Calculated properties

DFT-r2SCAN gives In6WO12 (space group R-3, no. 148) a thermal pressure at 300 K (a) of 3.3 MPa/K, a thermal pressure at 300 K (b) of 3.3 MPa/K and a thermal pressure at 300 K (c) of 4.1 MPa/K.
DFT-r2SCAN predicts that Zn2Ga4Al (space group R-3m, no. 166) has a mean Bader charge (Zn) of 0.03 e, a mean Bader charge (Ga) of -0.11 e and a mean Bader charge (Al) of 0.39 e.
r²SCAN with spin–orbit coupling predicts that holes in K2SbF5 (space group Cmcm) (remark: The holes are so heavy that they may hop rather than move in bands, which the calculation assumes) has a highest power factor over relaxation time (300 K) of 7.7 ×10¹⁰ W/(m K² s), a highest power factor over relaxation time (600 K) of 9.8 ×10¹⁰ W/(m K² s) and a highest power factor over relaxation time (900 K) of 10 ×10¹⁰ W/(m K² s).
DFT-r2SCAN gives Ca7TiN6 (space group Ibam, no. 72) a bulk modulus of 91 GPa.
r²SCAN+rVV10 gives melt-quenched amorphous Zn0.29Sn0.28Zr0.22Al0.21O1.605 (remark: a learned potential made the glass) a density of 5.392 g/cm³, a Young's modulus of 122 GPa, a mean coordination of the cations of 5.27, a mean bond length of 2.017 Å and a formation energy of -2.47 eV/atom.
r²SCAN+rVV10 predicts that PbSn2GeBr8 (space group P2/m, no. 10) has an electrons per atom (filled shells, Ge 4s) of 2.0, a band centre from the valence band top (filled shells, Ge 4s) of -6.86 eV, an electrons per atom (filled shells, Ge 4p) of 1.6, an electrons per atom (filled shells, Br 4p) of 5.3 and a band centre from the valence band top (filled shells, Br 4p) of -2.77 eV.
DFT-r2SCAN predicts that PrCo2Ge2 (space group I4/mmm, no. 139) has a reflectance (450 nm) of 40 %, a reflectance (550 nm) of 45 %, a reflectance (633 nm) of 44 % and a reflectance (650 nm) of 44 %.
DFT-r2SCAN predicts that Nb6Si (space group P63/mmc, no. 194) has a volume of 17.6 Å³/atom.
r²SCAN with HSE06 band edges predicts that a vacancy on the O sublattice in BaNb2O6 (space group C2221, no. 20) (growth environment most conducive to this defect, lattice site 8c (-0.0, 0.16, 0.61)) (remark: further charges may be stable; The perfect crystal gains by a distortion that a defect or a carrier set off in another calculation, so it is probably unstable at 0 K, and these numbers are for the undistorted form) has a formation energy with Fermi level in mid gap of -2.45 eV.
MACE-MPA-0 (machine-learned potential) gives Ta2TiSiC4 (space group P3m1, no. 156) (P3m1 configuration, 20% heteroatomic pairs) a volume of 13.0 Å³/atom.
r²SCAN with HSE06 band edges gives the Ga self-interstitial in Lu3Ga5O12 garnet (in the growth limit that most favours this defect) a formation energy with Fermi level in mid gap of 2.23 eV.
rev-vdW-DF2 predicts that a two-dimensional structure of gamma-PdCl2 (2 layers thick) has a mean electron effective mass of 0.73 m_e.